Computed values

HSE06 predicts that monoclinic Cl2 F1 Ge1 Tl1 (P2_1/m, no. 11) has a computed electronic band gap of 4.03 eV.

r2SCAN+rVV10 predicts that Cs2IrCl2F4 (I4/mmm) has an avg. Bader charge (Cs) of 0.91 e, an avg. Bader charge (Ir) of 1.86 e, an avg. Bader charge (Cl) of -0.53 e and an avg. Bader charge (F) of -0.66 e.

r2SCAN gives tetragonal Sr5Mg4In4 intermetallic (I4/m, no. 87) (remark: metallic, and in good metals electrons carry most of the heat) a ratio of bulk to shear moduli (K/G) of 3.09, a compressional wave velocity of 3.29 km s⁻¹, a transverse wave speed cT of 1.56 km s⁻¹, an average elastic wave velocity vm of 1.76 km s⁻¹, a characteristic Debye temperature Θ of 165 K and a theoretical minimum κL of 0.35 W m⁻¹ K⁻¹.

r2SCAN predicts that orthorhombic Mg2ZnO3 (magnesium zinc oxide) (Cmc2_1, no. 36) has a C11 of 204 GPa, a C12 of 111 GPa, a C13 of 100 GPa, a C22 of 203 GPa, a C23 of 100 GPa and a C33 of 172 GPa.

HSE06 + SOC predicts that In0.8125Al0.1875Sb/Al0.625Ga0.375Sb on In0.375Al0.625Sb(001) has a barrier height for electrons going from In0.8125Al0.1875Sb to Al0.625Ga0.375Sb of 0.384 eV, a barrier height for holes going from In0.8125Al0.1875Sb to Al0.625Ga0.375Sb of 0.190 eV, a computed band gap of In0.8125Al0.1875Sb of 0.473 eV and a computed band gap of Al0.625Ga0.375Sb of 1.05 eV.

PBEsol predicts that cubic ScCuIn intermetallic (F-43m, no. 216) has a formation energy of -0.28 eV/atom.

HSE06 gives PbCdSn2Sb4 (I-4) (+1.6% biaxial strain in the (001) plane, other dimensions held) a computed electronic band gap of 0.00 eV.

r2SCAN+rVV10 gives the interface between AgMg(110) and CaF2(110) an equilibrium interface separation deq of 2.14 Å.

r2SCAN gives a NiSi2 contact to Si(111), with interfacial B an interface energy of 0.68 J m-2.

r2SCAN predicts that orthorhombic PbZrO3(001) surface (outermost layer Pb2O2, subsurface O, from the bulk band edges) has an E_vac − E_VBM of 5.15 eV.

HSE06 predicts that rhombohedral K2Pd3PtSe6 (potassium palladium platinum selenide) (R-3m, no. 166) has a computed minimum direct band gap of 1.71 eV, a computed electronic band gap Eg with SOC included of 1.59 eV and a computed minimum direct band gap with spin-orbit coupling of 1.59 eV.

r2SCAN gives ZnZr8N4 (I4/m) a real dielectric function ε1(633 nm) of 0.29 and an imaginary part of the dielectric constant at a wavelength of 633 nm of 19.

r2SCAN gives orthorhombic Rh3PtSi2 (rhodium platinum silicide) (Pmc2_1, no. 26) a ħω_p of 3.09 eV, a root mean square (RMS) electron velocity on the Fermi surface of 2.90 ×10⁵ m/s, a product of electrical resistivity ρ and carrier mean free path λ of 16.5 ×10⁻¹⁶ Ω m², a minimum plasma frequency of 2.46 eV, a highest plasma frequency ωp in any direction of 3.96 eV and a product of bulk resistivity and mean free path (ρ0λ) along the optimal axis of 11.1 ×10⁻¹⁶ Ω m².

r2SCAN+rVV10 with HSE06 band edges predicts that the tetragonal Sr2TiO4(001)/cubic PtP2(100) heterojunction has a barrier height for holes going from Sr2TiO4 to PtP2 of -2.98 eV and a barrier height for electrons going from PtP2 to Sr2TiO4 of -1.20 eV.

r2SCAN predicts that trigonal ordered Hf0.75Zr0.25As (P3m1, no. 156) has a ħω_p of 3.00 eV, a root mean square (RMS) electron velocity on the Fermi surface of 4.66 ×10⁵ m/s, a product of electrical resistivity ρ and carrier mean free path λ of 27.8 ×10⁻¹⁶ Ω m², a minimum plasma frequency of 2.28 eV, a highest plasma frequency ωp in any direction of 3.31 eV and a product of bulk resistivity and mean free path (ρ0λ) along the optimal axis of 23.7 ×10⁻¹⁶ Ω m².

r2SCAN predicts that monoclinic Hf2 N2 O1 (P2_1/c, no. 14) has an electron effective mass along a direction 20° from [101] of 0.46 m_e, a conduction-band effective mass along b of 0.55 m_e and an electron effective mass along a direction 18° from [10−1] of 2.1 m_e.